Calculated properties

Crystal; Symmetry; Functional; Result
hexagonal Ir₂Mg₄GeSi; P-6m2; DFT-r2SCAN; "Im ε_inter at ħω = 3 eV 8.5; Im ε_inter at ħω = 5 eV 9.7"
tetragonal MnAu₄ intermetallic; I4/m; DFT-r2SCAN; formation energy per atom -0.2 eV per atom